Computed values

Q: What does r²SCAN give for tetragonal HfMoP (I4/mmm)?
A: The total spin moment is 0.00 μB per formula unit.

Task: estimate the PBE+U result for monoclinic Cu$_4$Mn$_3$O$_8$V (C2/m) (remark: another spin order may be lower).
Answer: magnetic moment 14.00 μB per formula unit

Q: What does r²SCAN give for orthorhombic Mo$_3$O$_{16}$SbSn$_3$V (Cmm2)?
A: The total magnetic moment per formula unit is 0.02 μB.

Q: What does r2SCAN+U give for triclinic FeO$_4$Zr (P1)?
A: The net magnetic moment per formula unit is 0.00 μB.

Q: What does r²SCAN give for RuTaO4 (Cmmm) (remark: the magnetic order is undecided)?
A: The net magnetic moment is 1.03 μB per formula unit.

Task: estimate the GGA-PBEsol result for triclinic Co$_2$FeNi$_2$ (P-1) (remark: another spin order may be lower).
Answer: net magnetic moment 6.98 μB per formula unit

Q: What does mTASK give for tetragonal SmCu2Sn2 (#129) (remark: other calculations of this phase find no net moment)?
A: The total magnetic moment is 5.98 μB per formula unit.

Q: What does r²SCAN give for orthorhombic Cu$_6$LaPd$_6$ (Immm)?
A: The magnetic moment is 0.00 μB per formula unit.

Q: What does rev-vdW-DF2 give for PtTeIBr (P21/m)?
A: The total magnetic moment is 0.00 μB per formula unit.

Task: estimate the r²SCAN result for orthorhombic AgBa$_2$O$_3$ (Immm).
Answer: net moment per formula unit 0.00 μB

Q: What does GGA-PBE give for hexagonal Co$_6$Ge$_6$Ti (P6/mmm)?
A: The magnetic moment is 0.00 μB/formula unit.

Task: estimate the r²SCAN result for monoclinic Ge$_4$HfTa$_3$Yb (P2$_1$).
Answer: net moment 0.00 μB/formula unit

Q: What does PBE0 give for Cs2MgHfO4 (I-4)?
A: The magnetic moment is 0.00 μB per formula unit.

Q: What does r²SCAN give for tetragonal As$_2$BaIr$_2$ (I4/mmm)?
A: The net magnetic moment is 0.00 μB per formula unit.

Task: estimate the r2SCAN+rVV10 result for rhombohedral MnPSe$_3$ (R-3) (remark: in its own antiferromagnetic order).
Answer: total spin moment 0.00 μB/formula unit

Q: What does r²SCAN give for hexagonal AlB$_8$Li$_2$Zr (P6/mmm)?
A: The total magnetic moment is 0.00 μB per formula unit.

Q: What does r²SCAN give for orthorhombic HfN$_5$Sc$_4$ (Immm)?
A: The magnetic moment per formula unit is 0.00 μB.

Task: estimate the GGA-PBE result for ScFe3Mn3Sn6 (P6mm) (remark: another spin order may be lower).
Answer: magnetic moment 13.90 μB/formula unit

Task: estimate the r2SCAN+rVV10 result for monoclinic Al$_5$As$_3$Se$_3$ (Cm).
Answer: total spin moment 0.00 μB/formula unit

Task: estimate the GGA-PBEsol result for Sr2EuCaMg2 (I4/mmm) (remark: not the ground state).
Answer: total spin moment 7.39 μB/formula unit

Task: estimate the r2SCAN+U result for BaSrTiF6 (Pbcn) (remark: the magnetic order is undecided).
Answer: net moment per formula unit 2.00 μB

Q: What does MS-PBEl give for tetragonal CuFe$_2$Ni$_3$ (P4/mmm) (remark: another spin order may be lower)?
A: The magnetic moment is 7.15 μB per formula unit.

Task: estimate the GGA-PBEsol result for orthorhombic B$_2$BaNi$_2$ (Cmcm).
Answer: net moment 0.00 μB per formula unit

Q: What does r2SCAN+rVV10 give for GeAsH (P3m1)?
A: The net magnetic moment is 0.00 μB/formula unit.

Q: What does r²SCAN give for MgCrN2 (C2/c)?
A: The total spin moment per formula unit is 2.0 μB.

Task: estimate the HSE06 result for monoclinic Cr$_2$Mg$_2$O$_7$ (C2/m).
Answer: net moment 2.00 μB/formula unit

Task: estimate the r²SCAN result for hexagonal Mg$_2$Sn (P-62m).
Answer: magnetic moment per formula unit 0.00 μB

Task: estimate the PBE+U result for orthorhombic CsF$_6$FeMn (Imma).
Answer: total spin moment 0.00 μB per formula unit

Q: What does r²SCAN give for cubic CaN$_8$Y$_7$ (Fm-3m)?
A: The magnetic moment is 0.00 μB per formula unit.

Task: estimate the r²SCAN result for orthorhombic Au$_3$Nb$_{10}$RhTa$_2$ (Pmmm).
Answer: net magnetic moment per formula unit 0.00 μB

Q: What does r²SCAN give for orthorhombic Bi$_2$K$_2$O$_{12}$Ta$_2$W (Ama2)?
A: The total spin moment is 0.00 μB/formula unit.

Task: estimate the r2SCAN+U result for triclinic Ca$_7$Cr$_2$Mn$_6$O$_{23}$Sr (P1).
Answer: net moment 6.00 μB/formula unit